Calculated properties

Y-Rh-Ga-Sn compound Y3RhGa3Sn2 [#189], (10-10) slab, 6.2 Å film | N12 (remark: doubtful: it includes the strain energy of another functional's geometry) | surface energy σ: 1.10 J m-2
TlAuGeTe3(132) slab [#63] | r2SCAN meta-GGA (remark: perhaps lowered by a distortion) | surface energy σ: 0.19 J m-2